We ran r2SCAN+rVV10 on Bi2Ag2Na3Rb (space group #6) and found that its E_above_hull is 54 meV atom⁻¹, its cohesive energy Ec is 2.27 eV atom⁻¹, its mass per unit volume is 5.45 g/cm³ and its E_form (SOC) is -0.303 eV atom⁻¹.
We ran r2SCAN+rVV10 on NbHgBr6 (space group #12) and found that its E_above_hull is 56 meV atom⁻¹, its cohesive energy Ec is 2.87 eV atom⁻¹, its mass per unit volume is 5.21 g/cm³ and its E_form (SOC) is -0.817 eV atom⁻¹.